crystal	space group	theory	result
hexagonal As2 Na1 Sc4 Te3	P6$_{3}$/mmc	r2SCAN	unit-cell volume 490.4 Å³; number of formula units Z 2
Ba2Ta5Nb10O32	R3	r2SCAN	unit-cell volume (hexagonal axes) 1889 Å³; number of atoms in the cell 147
cubic Cd1 Cl3 K1	Pm$\bar{3}$m	MACE-MPA-0 (machine-learned potential)	cell volume V 146.2 Å³; number of formula units Z 1; volume per atom 29.24 Å³
rhombohedral Cl3 Hf1	R$\bar{3}$	rev-vdW-DF2	cell volume V (hexagonal axes, 24 atoms) 558.5 Å³
orthorhombic C4 Cs1 K1 Na2	Pmm2	PBEsol	volume of the unit cell 171.6 Å³; number of formula units Z 1
WC-type MoN	-	OFR2	unit cell volume (Z = 1) 20.07 Å³
tetragonal C1 Co1 Mg1 Ru2	P4/mmm	r2SCAN	volume of the unit cell 60.90 Å³; number of atoms in the cell 5; volume per atom 12.18 Å³
tetragonal Al1 Mg2 Na1 S4	I$\bar{4}$2m	PBEsol	volume of the conventional unit cell (Z = 2) 359.5 Å³
Cs5GdSe4	P-4m2	PBE	volume of the unit cell 1027 Å³; number of atoms in the cell 20
antiperovskite NNd3Tl	-	r2SCAN	unit-cell volume (Z = 1) 126.6 Å³
tetragonal Au2 Pb1 Se4	I4$_{1}$/a	MACE-MPA-0 (machine-learned potential)	volume of the conventional unit cell (28 atoms) 745.6 Å³
LiGa2	Imma	r2SCAN	conventional cell volume 205.7 Å³; number of formula units Z 4